DFT results

1. C16H12CoN8 [P-1, no. 2]: DFT-HSE06 calculated minimum direct band gap 3.39 eV
2. CuCr(NH3)4O4 [C2/c]: r²SCAN+rVV10 nearest-neighbour N–H distance 1.02 Å, nearest-neighbour Cr–O distance 1.64 Å, nearest-neighbour Cu–N distance 2.00 Å
3. Mn2CaSr3O5S2 [I-4m2, no. 119]: DFT-r2SCAN second-order elastic constant C11 193 GPa, second-order elastic constant C12 72.0 GPa, second-order elastic constant C13 49.1 GPa, second-order elastic constant C33 136 GPa, second-order elastic constant C44 13.5 GPa, second-order elastic constant C66 67.5 GPa
4. Ga3FeCs4S8 [P1, no. 1]: DFT-r2SCAN phonon mean free path at 50% cumulative lattice thermal conductivity at room temperature (BTE, r2SCAN) 7.9 nm, fractional four-phonon contribution to the inverse lifetime of heat-carrying phonons at room temperature from Boltzmann transport theory at the r2SCAN level 18.0 %
5. In2BiSbTe6 [Cm, no. 8], neutral Cu in an interstitial position (Cu(i)), vs. pure elements, 30 atoms/cell: OFR2 (remark: doubtful: it includes the strain energy of another functional's geometry) energy of formation 0.43 eV
6. yttrium fluoride [P6_3/m, no. 176], Ti substitutional on Y (TiY): r²SCAN with HSE06 band edges (remark: further charges may be stable) zero-phonon energy for electron capture at a centre of charge +1 5.61 eV, relaxation energy for electron capture in charge state +1 1.93 eV, average phonon energy for electron capture in charge state +1 51 meV, lower bound on the HR factor for electron capture at charge +1 37.6, configuration-coordinate crossing-point barrier for electron capture by the +1 charge state 1.75 eV, PL peak position for radiative electron capture by the +1 charge state 3.68 eV
7. MoSc6O12 [R-3, no. 148]: MS1 calculated electronic band gap 2.73 eV
8. AuBa2O2Cl [R-3m, no. 166], biaxially strained by +2% in the (11-20) plane: DFT-HSE06 calculated electronic band gap 3.58 eV
9. W3MoS8 [P-6m2]: r²SCAN+SOC (remark: The undoped crystal's own electrons and holes change the coefficient by 10 μV/K or more up to 10¹⁸ per cm³ at 900 K, and the second set's often at heavier doping and lower temperature too. Those values hang on the gap, and on giving electrons and holes the same relaxation time. r2SCAN usually makes a gap too narrow. HSE06 gives these bands a gap of 1.29 eV) intrinsic S at T = 600 K (DOS scattering model) 354 μV K⁻¹, intrinsic S at T = 900 K (DOS scattering model) 333 μV K⁻¹
10. Ti2CaSrGe2O10 [P2_1, no. 4], calculated at 300 K: DFT-r2SCAN cubic anharmonicity of the forces at classical thermal amplitudes as a percentage of the harmonic term 15, percent of heat-carrying phonon scattering due to four-phonon processes 6, percentage of κ_lat carried by phonon coherences 24
11. Al3FeLa2 [P6_3/mmc, no. 194]: DFT-r2SCAN ⟨V_Bader⟩(La) 23.3 Å³, ⟨V_Bader⟩(Fe) 20.8 Å³, ⟨V_Bader⟩(Al) 20.8 Å³
12. C12H7N2O7Pr [Cc, no. 9]: r²SCAN+rVV10 m_h* along b 5.4 m0, hole eff. mass (4° from c) 13 m0, hole effective mass at 4° from the a* axis 46 m0
13. amorphous Si43N27C21H9 at 2.429 g/cm³: r²SCAN+rVV10 (remark: a learned potential made the glass) harmonic lattice specific heat C_V at 100 K 0.178 J/(g K), harmonic lattice specific heat C_V at 150 K 0.348 J/(g K), harmonic lattice specific heat C_V at 200 K 0.507 J/(g K), harmonic lattice specific heat C_V at 250 K 0.646 J/(g K), harmonic lattice specific heat C_V at room temperature 0.762 J/(g K), harmonic lattice specific heat C_V at 400 K 0.930 J/(g K)
14. Sn2CoF11 [Ibam, no. 72]: r²SCAN+U conduction-band density-of-states effective mass 29 m0, conduction-band effective DOS at room temperature 3.9e+21 cm⁻³, energy of the next same-spin conduction band above the lowest conduction band 0.90 eV, effective mass of holes 11 m0, effective hole mass for density of states calculations 7.7 m0, N_v at room temperature 5.3e+20 cm⁻³
15. Cu3PtNi3 [P6_3/m, no. 176]: DFT-r2SCAN nickel 3d occupation number per atom 8.8, centre of gravity of the occupied Ni 3d states with respect to the Fermi energy -1.92 eV, platinum 5d occupation number per atom 9.1, centre of gravity of the occupied Pt 5d states with respect to the Fermi energy -4.07 eV, copper 3d occupation number per atom 9.8, centre of gravity of the occupied Cu 3d states with respect to the Fermi energy -2.85 eV
16. Sn4Pd15Ta [P4/mmm, no. 123]: DFT-r2SCAN R(450 nm) 59 %, R(550 nm) 64 %, R(633 nm) 67 %, R(650 nm) 67 %